Simulation summary

[r2SCAN] Sc4CBiPb (Cmcm): DOS within ~0.4 eV of E_F = 0.598 states/eV per atom, mixing enthalpy with respect to I4/mmm Sc₄CPb₂ and I4/mmm Sc₄CBi₂ = -6.379 meV per atom
[PBEsol] Ca₅InSi₂ (Fmmm, no. 69), neutral In antisite on the Si site (In(Si)), supercell size: 32 atoms (remark: doubtful: the average over energy may be far from the value at the Fermi level itself, and can even change the other way): DOS within ~0.4 eV of E_F = 0.644 states/eV per atom
[vdW-DF2] Sn₅Ge₇ (P3, no. 143): DOS within ~0.4 eV of E_F = 0.130 states/eV per atom
[LDA] La₄FeCuCo₂Ge₈ (Cm, no. 8), (001) biaxial strain, ε = -4.5%: DOS within ~0.4 eV of E_F = 0.552 states/eV per atom
[r2SCAN] Y2CuAs2 (P63/mmc), La substituting for Y, 1 in 12: DOS within ~0.4 eV of E_F = 0.306 states/eV per atom
[PBEsol] MgSc₂ZrO (P4/mmm, no. 123): DOS within ~0.4 eV of E_F = 0.630 states/eV per atom
[LDA] Ge₃Bi₂Se₂Te₄ (R3m, no. 160): DOS within ~0.4 eV of E_F = 0.221 states/eV per atom
[vdW-DF-cx] Lu₂AuCu (Pmc2₁, no. 26): DOS within ~0.4 eV of E_F = 0.711 states/eV per atom
[HISS] Ta₂NbPt₃Al₆ (Cmmm, no. 65): DOS within ~0.4 eV of E_F = 0.347 states/eV per atom
[HSE06] Hf2SnNbSe8 (P3m1): DOS within ~0.4 eV of E_F = 0.169 states/eV per atom
[MS2] Tl3In5S4 (P3m1): DOS within ~0.4 eV of E_F = 0.221 states/eV per atom
[PBEsol] Ba2Ir3O8 (C2/m) (remark: doubtful: the average over energy may be far from the value at the Fermi level itself, and can even change the other way): DOS within ~0.4 eV of E_F = 0.459 states/eV per atom
[TASK] Ti₃Ni₂Au₃ (P6̄2m, no. 189), Sc-for-Ti substitution (Sc(Ti)), 1 in every 9 substituted (remark: doubtful: the average over energy may be far from the value at the Fermi level itself, and can even change the other way): DOS within ~0.4 eV of E_F = 0.670 states/eV per atom
[BEEF-vdW] Mg3CdPd6Si2 (R3m): DOS within ~0.4 eV of E_F = 0.289 states/eV per atom
[r2SCAN] Rh₂PdAuNi₄Ge₄ (I4mm, no. 107), +1.6% equibiaxial strain in (001), other strain components zero: DOS within ~0.4 eV of E_F = 0.326 states/eV per atom, strain energy = 8.161 meV per atom, direction-averaged in-plane stress σ_ip (positive for tension) = 5.776 GPa
[r2SCAN] PuIn2 (Cmmm), +0.75% biaxial strain in the (100) plane (remark: not the ground state; doubtful: it relaxed to a cell whose proportions differ from the given one's by over 8%): DOS within ~0.4 eV of E_F = 1.272 states/eV per atom, largest local spin magnetic moment μ_spin = 5.340 μ_B, strain energy = 0.815 meV per atom, direction-averaged in-plane stress σ_ip (positive for tension) = 0.691 GPa